Cu2In3Si6As9 (space group P1), temperature: 300 by self-consistent phonons (a learned potential corrected by r²SCAN, on DFT's structure as the potential relaxed it when warm) -> SCPH phonon free energy at room temperature using a machine-learned potential corrected to r2SCAN -9.4 meV/atom, vibrational entropy at 300 K by SCPH in a potential corrected to r2SCAN 612 J/(mol K), lowest temperature of dynamical stability from SCPH with an r2SCAN-corrected MLIP 0.0 K, degree of anharmonicity σ at room temperature from SCPH with a machine-learned potential corrected to r2SCAN, neglecting zero-point vibrations 0.19
CuInTe2 (space group I-42d), temperature: 300 by self-consistent phonons (a learned potential corrected by r²SCAN, on DFT's structure as the potential relaxed it when warm) -> SCPH phonon free energy at room temperature using a machine-learned potential corrected to r2SCAN -55.1 meV/atom, vibrational entropy at 300 K by SCPH in a potential corrected to r2SCAN 174.0 J/(mol K), lowest temperature of dynamical stability from SCPH with an r2SCAN-corrected MLIP 0.0 K, degree of anharmonicity σ at room temperature from SCPH with a machine-learned potential corrected to r2SCAN, neglecting zero-point vibrations 0.26 [experimental value: standard entropy 180.8 J/(mol K) (298 K, integrated from measured Cp, low-temperature calorimetry)]
LiGaGeO4 (space group Imma), temperature: 300 by self-consistent phonons (a learned potential corrected by r²SCAN, on DFT's structure as the potential relaxed it when warm) -> SCPH phonon free energy at room temperature using a machine-learned potential corrected to r2SCAN 60.7 meV/atom, vibrational entropy at 300 K by SCPH in a potential corrected to r2SCAN 98.0 J/(mol K), lowest temperature of dynamical stability from SCPH with an r2SCAN-corrected MLIP 0.0 K
Ba3TaCuAs4 (space group Pnma), temperature: 300 by self-consistent phonons (a learned potential corrected by r²SCAN, on DFT's structure as the potential relaxed it when warm) -> SCPH phonon free energy at room temperature using a machine-learned potential corrected to r2SCAN -55.3 meV/atom, vibrational entropy at 300 K by SCPH in a potential corrected to r2SCAN 391.5 J/(mol K), degree of anharmonicity σ at room temperature from SCPH with a machine-learned potential corrected to r2SCAN, neglecting zero-point vibrations 0.22